r²SCAN+rVV10 shifted to the HSE06 gap gives Tl3PuS3 (space group P21/m) a refractive index at long wavelengths of 2.73, an electronic permittivity of 7.46, a refractive index at 589 nm of 2.90, a birefringence at long wavelengths of 0.089, a birefringence at 589 nm of 0.109 and an onset of direct absorption at 1 per μm of 1.55 eV.
r²SCAN+rVV10 shifted to the HSE06 gap gives C10H16MoN6 (space group P-1) a refractive index at long wavelengths of 1.91, an electronic permittivity of 3.65, a refractive index at 589 nm of 2.14, a birefringence at long wavelengths of 0.391, a birefringence at 589 nm of 0.844 and an onset of direct absorption at 1 per μm of 2.14 eV.
r²SCAN+rVV10 shifted to the HSE06 gap gives Y3BiSe6 (space group P21/m) a refractive index at long wavelengths of 2.96, an electronic permittivity of 8.77, a refractive index at 589 nm of 3.41, a birefringence at long wavelengths of 0.076, a birefringence at 589 nm of 0.115 and an onset of direct absorption at 1 per μm of 2.32 eV.
r²SCAN+rVV10 shifted to the HSE06 gap gives C7H5CuN3O2 (space group Pnma) a refractive index at long wavelengths of 1.82, an electronic permittivity of 3.30, a refractive index at 589 nm of 1.86, a birefringence at long wavelengths of 0.059, a birefringence at 589 nm of 0.065 and a Abbe number of 24.
r²SCAN shifted to the HSE06 gap predicts that K2Zn6O7 (space group P42/mnm) has a refractive index at long wavelengths of 1.88, an electronic permittivity of 3.53, a refractive index at 589 nm of 1.94, a birefringence at long wavelengths of 0.006, a birefringence at 589 nm of 0.027 and an onset of direct absorption at 1 per μm of 2.70 eV.
r²SCAN+U shifted to the HSE06 gap predicts that CoB2S4O16 (space group P21/c) has a refractive index at long wavelengths of 1.60, an electronic permittivity of 2.57, a refractive index at 589 nm of 1.62, a birefringence at long wavelengths of 0.026, a birefringence at 589 nm of 0.027 and a Abbe number of 78.
r²SCAN shifted to the HSE06 gap predicts that KMgCl3·6H2O (space group C2/c) has a refractive index at long wavelengths of 1.49, an electronic permittivity of 2.23, a refractive index at 589 nm of 1.51, a birefringence at long wavelengths of 0.022, a birefringence at 589 nm of 0.023 and a Abbe number of 57. When KMgCl3(H2O)6 (carnallite, Pnna) is measured, the refractive index is 1.475 (single crystal, at 589 nm) and the size of the birefringence is 0.029 (single crystal, at 589 nm).
r²SCAN+rVV10 shifted to the HSE06 gap gives In2SnBr2Cl2 (space group C2/m) a refractive index at long wavelengths of 2.37, an electronic permittivity of 5.60, a refractive index at 589 nm of 2.71, a birefringence at long wavelengths of 0.243, a birefringence at 589 nm of 0.390 and an onset of direct absorption at 1 per μm of 2.14 eV.
r²SCAN+rVV10 shifted to the HSE06 gap predicts that CaB5O8(OH)·H2O (space group P21/c) has a refractive index at long wavelengths of 1.56, an electronic permittivity of 2.45, a refractive index at 589 nm of 1.57, a birefringence at long wavelengths of 0.059, a birefringence at 589 nm of 0.060 and a Abbe number of 87.
r²SCAN+rVV10 shifted to the HSE06 gap predicts that AgClF2 (space group P-1) has a refractive index at long wavelengths of 1.93, an electronic permittivity of 3.73, a refractive index at 589 nm of 2.51, a birefringence at long wavelengths of 0.772, a birefringence at 589 nm of 1.379 and an onset of direct absorption at 1 per μm of 2.04 eV.
r²SCAN shifted to the HSE06 gap gives K3FeNp2O9 (space group P-3m1) a refractive index at long wavelengths of 2.26, an electronic permittivity of 5.13, a refractive index at 589 nm of 2.39, a birefringence at long wavelengths of 0.015, a birefringence at 589 nm of 0.023 and a Abbe number of 13.
r²SCAN+rVV10 shifted to the HSE06 gap gives RbKAsH (space group Cm) a refractive index at long wavelengths of 1.97, an electronic permittivity of 3.88, a refractive index at 589 nm of 2.34, a birefringence at long wavelengths of 0.134, a birefringence at 589 nm of 0.437 and an onset of direct absorption at 1 per μm of 2.00 eV.
r²SCAN+U shifted to the HSE06 gap predicts that CeAl2CmO6 (space group Imm2) has a refractive index at long wavelengths of 2.00, an electronic permittivity of 3.99, a refractive index at 589 nm of 2.03, a birefringence at long wavelengths of 0.029, a birefringence at 589 nm of 0.029 and a Abbe number of 51.
r²SCAN+rVV10 shifted to the HSE06 gap predicts that Cs2IrBr2F4 (space group I4/mmm) has a refractive index at long wavelengths of 1.79, an electronic permittivity of 3.22, a refractive index at 589 nm of 1.84, a birefringence at long wavelengths of 0.280, a birefringence at 589 nm of 0.326 and an onset of direct absorption at 1 per μm of 4.66 eV.
r²SCAN shifted to the HSE06 gap gives Ba2In2O5 (space group Pmm2) a refractive index at long wavelengths of 2.05, an electronic permittivity of 4.22, a refractive index at 589 nm of 2.17, a birefringence at long wavelengths of 0.040, a birefringence at 589 nm of 0.066 and an onset of direct absorption at 1 per μm of 2.55 eV.
r²SCAN+rVV10 shifted to the HSE06 gap gives Rb4LaAc3S8 (space group R-3m) a refractive index at long wavelengths of 2.07, an electronic permittivity of 4.31, a refractive index at 589 nm of 2.16, a birefringence at long wavelengths of 0.091, a birefringence at 589 nm of 0.111 and a Abbe number of 17.
r²SCAN shifted to the HSE06 gap predicts that BaTeO3 (space group P21/c) has a refractive index at long wavelengths of 1.87, an electronic permittivity of 3.48, a refractive index at 589 nm of 1.90, a birefringence at long wavelengths of 0.115, a birefringence at 589 nm of 0.127 and a Abbe number of 32.
r²SCAN+rVV10 shifted to the HSE06 gap predicts that TlTbP2Se6 (space group P21) has a refractive index at long wavelengths of 2.77, an electronic permittivity of 7.69, a refractive index at 589 nm of 3.07, a birefringence at long wavelengths of 0.095, a birefringence at 589 nm of 0.097 and an onset of direct absorption at 1 per μm of 2.42 eV.
r²SCAN shifted to the HSE06 gap gives ZnMo2O7 (space group P21) a refractive index at long wavelengths of 1.87, an electronic permittivity of 3.50, a refractive index at 589 nm of 1.92, a birefringence at long wavelengths of 0.091, a birefringence at 589 nm of 0.098 and a Abbe number of 25.
r²SCAN shifted to the HSE06 gap predicts that Mg(OH)F (space group Pnma) has a refractive index at long wavelengths of 1.47, an electronic permittivity of 2.16, a refractive index at 589 nm of 1.48, a birefringence at long wavelengths of 0.018, a birefringence at 589 nm of 0.017 and a Abbe number of 92.
r²SCAN shifted to the HSE06 gap predicts that PdGeTeO6 (space group P-31c) has a refractive index at long wavelengths of 2.11, an electronic permittivity of 4.47, a refractive index at 589 nm of 2.21, a birefringence at long wavelengths of 0.014, a birefringence at 589 nm of 0.044 and a Abbe number of 13.
r²SCAN+U shifted to the HSE06 gap gives FeZrTaO6 (space group P42nm) a refractive index at long wavelengths of 2.18, an electronic permittivity of 4.76, a refractive index at 589 nm of 2.25, a birefringence at long wavelengths of 0.110, a birefringence at 589 nm of 0.115 and a Abbe number of 22.
r²SCAN+rVV10 shifted to the HSE06 gap predicts that C18H10CuN4O4 (space group P-1) has a refractive index at long wavelengths of 1.84, an electronic permittivity of 3.40, a refractive index at 589 nm of 1.90, a birefringence at long wavelengths of 0.426, a birefringence at 589 nm of 0.468 and a Abbe number of 21.
r²SCAN shifted to the HSE06 gap gives CuSeO3 (space group P-1) a refractive index at long wavelengths of 1.97, an electronic permittivity of 3.87, a refractive index at 589 nm of 2.04, a birefringence at long wavelengths of 0.197, a birefringence at 589 nm of 0.242 and a Abbe number of 16.
r²SCAN+rVV10 shifted to the HSE06 gap gives Li2AtBr (space group P3m1) a refractive index at long wavelengths of 1.82, an electronic permittivity of 3.32, a refractive index at 589 nm of 1.87, a birefringence at long wavelengths of 0.006, a birefringence at 589 nm of 0.005 and a Abbe number of 26.
r²SCAN+rVV10 shifted to the HSE06 gap gives KNaZrS3 (space group C2/c) a refractive index at long wavelengths of 2.17, an electronic permittivity of 4.69, a refractive index at 589 nm of 2.31, a birefringence at long wavelengths of 0.183, a birefringence at 589 nm of 0.227 and a Abbe number of 9.3.
r²SCAN shifted to the HSE06 gap predicts that AlBO3 (space group Pnma) has a refractive index at long wavelengths of 1.70, an electronic permittivity of 2.88, a refractive index at 589 nm of 1.71, a birefringence at long wavelengths of 0.035, a birefringence at 589 nm of 0.036 and a Abbe number of 90.
r²SCAN shifted to the HSE06 gap predicts that BaSr2Ca2F10 (space group I4/mmm) has a refractive index at long wavelengths of 1.47, an electronic permittivity of 2.17, a refractive index at 589 nm of 1.48, a birefringence at long wavelengths of 0.003, a birefringence at 589 nm of 0.004 and a Abbe number of 100.
r²SCAN shifted to the HSE06 gap predicts that K2Ag2TeO6 (space group C2/m) has a refractive index at long wavelengths of 2.35, an electronic permittivity of 5.51, a birefringence at long wavelengths of 1.143, a birefringence at 589 nm of 6.531 and an onset of direct absorption at 1 per μm of 2.06 eV.
r²SCAN+rVV10 shifted to the HSE06 gap gives ordered Ge0.5Si0.5F3 (space group Fmmm) a refractive index at long wavelengths of 1.47, an electronic permittivity of 2.17, a refractive index at 589 nm of 1.49, a birefringence at long wavelengths of 0.067, a birefringence at 589 nm of 0.067 and a Abbe number of 43.
r²SCAN+U shifted to the HSE06 gap predicts that Sr6ScCr(BO3)6 (space group R-3) has a refractive index at long wavelengths of 1.74, an electronic permittivity of 3.03, a refractive index at 589 nm of 1.76, a birefringence at long wavelengths of 0.019, a birefringence at 589 nm of 0.021 and a Abbe number of 59.
r²SCAN+rVV10 shifted to the HSE06 gap predicts that CsCaErBr6 (space group P312) has a refractive index at long wavelengths of 1.69, an electronic permittivity of 2.86, a refractive index at 589 nm of 1.72, a birefringence at long wavelengths of 0.003, a birefringence at 589 nm of 0.003 and a Abbe number of 34.